Simulation summary

At the r²SCAN level, triclinic Mn5Fe2H13 [P-1] shows a ρ_calc of 4.48 g cm⁻³, a ΔE vs. competing phases of 48 meV/atom, an energy of cohesion of 2.85 eV/atom and an electronic DOS g(EF) of 0.10 per eV per atom.
At the r²SCAN level, amorphous Co69Hf17Fe14 (remark: a learned potential made the glass) shows a volumetric mass density of 10.300 g cm⁻³, a mean coordination number (MCN) of 12.535, a mean bond length of 2.629 Å and an energy of formation ΔEf of -0.050 eV/atom.